Compound  Symmetry  Theory  Result
RuMo  R$\bar{3}$m  DFT (r2SCAN)  unit cell volume (hexagonal axes) 87.50 Å³; number of atoms in the cell 6; volume per atom 14.58 Å³
YGa$_{2}$  P6/mmm  SevenNet-0 (machine-learned potential)  unit cell volume (3 atoms) 63.52 Å³
LuScVFe$_{3}$  P2$_{1}$3  DFT (r2SCAN)  unit cell volume 386.4 Å³; number of formula units Z 4
Ca2Se3  I41md  SOGGA  unit cell volume 469.0 Å³; number of formula units Z 4
Pt2Mo-type VNi2  Immm  PET-OMAD-S (machine-learned potential)  unit cell volume (6 atoms) 65.87 Å³
NaZr$_{2}$N$_{3}$  C2/m  DFT (PBEsol)  unit cell volume (24 atoms) 292.3 Å³
Ge$_{6}$Si$_{5}$C$_{3}$  Cm  DFT (PBEsol)  unit cell volume (Z = 2) 465.6 Å³
Ir$_{3}$Rh  I4/mmm  MACE-MPA-0 (machine-learned potential)  unit cell volume 228.4 Å³; number of atoms in the cell 16
CdPbPCl  P3m1  DFT-LDA  unit cell volume 185.9 Å³; number of atoms in the cell 8
Hf$_{3}$S$_{4}$  Pm$\bar{3}$m  DFT (r2SCAN)  unit cell volume 133.0 Å³; number of atoms in the cell 7; volume per atom 19.00 Å³
Pd$_{9}$AlSn$_{2}$  P4/mmm  DFT (PBEsol)  unit cell volume 182.7 Å³; number of atoms in the cell 12
TiS$_{2}$  Ibam  r2SCAN+rVV10  unit cell volume (Z = 4) 325.4 Å³